With r2SCAN meta-GGA, we obtain for HfTiRhAu3 [P4mm] a volume of the conventional unit cell of 101.9 Å³ and a number of formula units Z of 1.
Calculations on β-PtTi with MACE-MPA-0 (machine-learned potential) yield a volume of the conventional unit cell of 32.26 Å³ and a number of atoms in the cell of 2.